Calculated properties

With HSE06, we obtain for Pd₃Ni in Cmcm a theoretical electronic band gap of 0.00 eV. With HSE06, we obtain for C₈H₁₂CuN₄O₆V₂ in P2₁/c a theoretical electronic band gap of 3.10 eV.